Computed values

Al(Ca) alloy at 550 K | r²SCAN | ΔG_seg at grain boundaries -1.15 eV | most negative segregation energy -1.44 eV | solute misfit volume 17.4 Å3